Q: What does GGA-PBEsol give for HfSn2GeO8 [Cmm2]?
A: The unit-cell volume (24 atoms) is 277.5 Å³.

Q: What does rigid-ion Morse (force field) give for MgZnAl₄O₈ (magnesium zinc aluminum oxide) [Cm, no. 8]?
A: The unit-cell volume (28 atoms) is 268.3 Å³.

Task: estimate the GGA-PBEsol result for VMoO₂ (vanadium molybdenum oxide) [R3̄m, no. 166].
Answer: unit-cell volume (hexagonal axes) 124.2 Å³ and number of formula units Z 3

Q: What does GGA-PBE give for monoclinic lithium barium phosphate?
A: The unit-cell volume is 404.6 Å³ and the number of formula units Z is 4.